First-principles data

CaCuZn4 in Pmma was studied in r²SCAN, where its unit cell volume (12 atoms) equals 203.8 Å³.
Within OFR2, MgLaAg2 in Fm-3m is found to have a unit cell volume (16 atoms) of 365.3 Å³.